DFT results

BaC8 (Fddd, no. 70), (001) surface, top layer 8 C, then Ba by DFT (r2SCAN) => electron work function 3.55 eV